- tetragonal ordered Ba0.8Sr0.2O (space group I4/m): r2SCAN Fröhlich α (holes) 5.09, hole-polaron binding energy Eb 273 meV, effective longitudinal optical phonon frequency 50 meV
- orthorhombic V3NiIr2Ga2Al (space group Amm2): r2SCAN average V Bader charge 1.09 e, average Ni Bader charge -1.42 e, average Ir Bader charge -1.83 e, average Ga Bader charge 0.04 e, average Al Bader charge 1.74 e
- orthorhombic Mg2FeGa3 (space group Cmcm): r2SCAN magnetisation μ0M 0.24 T, spin polarisation at the Fermi level 4 %
- Ba4Bi3MgO12 (space group Im-3m): r2SCAN mean interband ε″ (800–2500 nm) 0.22
- cubic Cu6ScO8Cl (space group Fm-3m): r2SCAN imaginary part of the interband dielectric function at 0.5 eV 14, imaginary part of the interband dielectric function at 0.75 eV 12, imaginary part of the interband dielectric function at 1 eV 7.0, imaginary part of the interband dielectric function at 1.25 eV 3.1, imaginary part of the interband dielectric function at 1.5 eV 2.9, imaginary part of the interband dielectric function at 2 eV 5.7
- tetragonal Mg5Au (space group P4/mmm): HSE06 E_form -0.19 eV atom⁻¹
- orthorhombic ordered TiGe0.25Si1.75(0 1 2) surface (space group I212121): r2SCAN electron work function 4.29 eV
- PbS(111)/Cu3PSe4(010) interface: r2SCAN+rVV10 work of separation (WoS) 0.27 J/m2, minimum interfacial distance 3.10 angstrom, interface dipole -0.34 eV
- monoclinic CdSbS2Br (space group C2/m), at a temperature of 300 K: r2SCAN+rVV10 cubic force at classical thermal amplitudes (% of harmonic) 19, % of heat-carrying phonon scattering from 4ph processes 14, percentage contribution of tunneling to thermal conductivity 22
- rhombohedral ordered Hf1.5Zr1.5N (space group R32), periodic 1/1 multilayer: SCAN+rVV10 calculated VBM–CBM gap 0.00 eV
- monoclinic HfO2, N_O-Y_Hf associate: r2SCAN (remark: N_O(+5) may not be converged) binding energy of the complex (N_O[5+] + Y_Hf[-] -> (N_O–Y_Hf)[4+], isolated defects minus complex) 1.33 eV
- orthorhombic SrCaSn (space group Pnma), point defect Sn_i: r2SCAN with HSE06 band edges zero-phonon transition energy for hole capture by the q = 0 defect 0.40 eV, Franck–Condon relaxation energy on hole trapping by the 0 charge state 0.12 eV, PL band maximum ħω_max for radiative capture of a VBM hole in charge state 0 0.28 eV, emission linewidth at 300 K for hole capture by the 0 charge state 0.18 eV
- monoclinic Se2S (space group C2), point defect Cl_S: r2SCAN+rVV10 with HSE06 band edges zero-phonon transition energy for hole capture by the q = -1 defect 1.18 eV, Franck–Condon relaxation energy on hole trapping by the -1 charge state 0.46 eV, PL band maximum ħω_max for radiative capture of a VBM hole in charge state -1 0.72 eV, emission linewidth at 300 K for hole capture by the -1 charge state 0.37 eV
- Nb2CoB2 (space group Cmmm): r2SCAN net magnetization 0.00 μ_B/atom
- tetragonal K2CoV2O7 (space group P-421m): r2SCAN+U number of electrons in occupied 3p states per K atom 6.0, centroid of the occupied K 3p PDOS (E_VBM = 0) -11.94 eV, number of electrons in occupied 3d states per Co atom 7.1, centroid of the occupied Co 3d PDOS (E_VBM = 0) -2.59 eV, number of electrons in occupied 3d states per V atom 2.9, centroid of the occupied V 3d PDOS (E_VBM = 0) -3.87 eV
- monoclinic Tl4CrSe4 (space group C2/m): r2SCAN+rVV10 Cr local moment 2.89 Bohr magnetons
- orthorhombic Y4Ni3Cu(0 0 1) surface (space group Pmm2), terminated by Y over Cu and, on the other side, terminated by Y over Ni: r2SCAN average surface energy of the two slab faces 0.95 J/m2, average of the principal surface stresses (mean of both faces, tension positive) 1.0 N/m
- tetragonal Tl2BaSnSe4 (space group I-42m): r2SCAN+rVV10 nearest-neighbour Sn–Se distance 2.56 angstrom, nearest-neighbour Tl–Se distance 3.21 angstrom, nearest-neighbour Ba–Se distance 3.23 angstrom
- Ti3NbAu2C2 (space group P3m1): r2SCAN density of states at the Fermi level with spin-orbit coupling 0.63 per eV per atom
- rhombohedral Ti2In2N(0001) surface (space group R-3m): r2SCAN H2O adsorption energy ΔE_ads in the molecular state from r2SCAN -0.25 eV
- orthorhombic Pd4PtAg (space group Fddd): r2SCAN volume scaling exponent of the magnetic moment 1.09, bulk modulus B 180 GPa
- orthorhombic BaTa2Se4 (space group Pbcm): HSE06 calculated VBM–CBM gap 0.92 eV
- monoclinic FrMnHP3O10 (space group C2): r2SCAN+U main component Vzz of the EFG tensor at H 0.55 ×10²¹ V/m², η of the EFG at H 0.13, magnitude of the H quadrupole coupling constant 0.038 MHz, highest nuclear quadrupole resonance frequency of hydrogen 0.030 MHz
- Pm-3m ScF3(110) on P63/mmc WS2(0001): r2SCAN+rVV10 work of separation (WoS) 0.146 J/m2, minimum interfacial distance 2.92 angstrom, interface dipole 0.380 eV
- tetragonal Ca4GeP4 (space group P42/nmc), point defect V_Ge, growth conditions giving the lowest defect formation energy: r2SCAN with HSE06 band edges (remark: further charges may be stable) ΔHf (EF = E_VBM + Eg/2) 1.24 eV
- hexagonal TiMnGe (space group P-62m): r2SCAN+SOC net spin magnetization 0.65 T
- In3AlSbPAs2 (space group Cm): PBEsol softest optical mode frequency at q = 0 (negative if unstable) 33.76 cm⁻¹
- triclinic C8H8Ag2N6O11Zn (space group P-1): r2SCAN+rVV10 energy above the convex hull 183 meV/atom, crystal binding energy relative to isolated atoms 4.79 eV atom⁻¹, D_calc 2.97 g cm⁻³
- monoclinic Ag4ZnIn2 (space group C2/m): r2SCAN number of electrons in occupied 5p states per In atom 2.4, band center ε_5p − EF of occupied In states -3.31 eV
- cubic ZrCo4Pd (space group F-43m): r2SCAN Zr local moment -0.41 Bohr magnetons, Co local moment 1.84 Bohr magnetons, Pd local moment 0.10 Bohr magnetons
- cubic PtSbSe (space group P213): r2SCAN colour parameter L* 72, redness (a*) -3, CIE 1976 b* coordinate -2, colour coordinate C* (CIELAB) 3
- orthorhombic Sc4SnSiN (space group Cmcm): r2SCAN number of electrons in occupied 3p states per Si atom 3.5, band center ε_3p − EF of occupied Si states -2.36 eV, number of electrons in occupied 2p states per N atom 4.2, band center ε_2p − EF of occupied N states -4.64 eV